DFT results

| crystal | symmetry | functional | result |
|---|---|---|---|
| trigonal Pd₃P₂S₈ (palladium thiophosphate) | P3̄m1 | DFT (PBEsol) | volume of the conventional unit cell (13 atoms) 303.0 Å³ |
| orthorhombic MgCd₂Zn₂S₅ | Imm2 | WC | volume of the conventional unit cell 449.1 Å³; number of atoms in the cell 20; volume per atom 22.45 Å³ |
| Al3Pt | Pm-3m | r²SCAN+rVV10 | volume of the conventional unit cell (Z = 1) 58.92 Å³ |
| Cu3Sc3SiSe8 | P-4 | DFT (PBEsol) | volume of the conventional unit cell 356.8 Å³; number of atoms in the cell 15; volume per atom 23.79 Å³ |
| trigonal Fe₃SSe₂ | P3̄m1 | SevenNet-l3i5 (machine-learned potential) | volume of the conventional unit cell (12 atoms) 171.3 Å³; volume per atom 14.27 Å³ |
| orthorhombic CsNiPdF₅ | Imma | r²SCAN+U | volume of the conventional unit cell 514.6 Å³; number of atoms in the cell 32 |
| monoclinic TiPtGe | P2₁/m | r2SCAN meta-GGA | volume of the conventional unit cell (Z = 2) 93.33 Å³ |
| rhombohedral Mg₃Ni₇B₂ | R3̄m | r2SCAN meta-GGA | volume of the conventional unit cell (hexagonal axes, 36 atoms) 418.3 Å³ |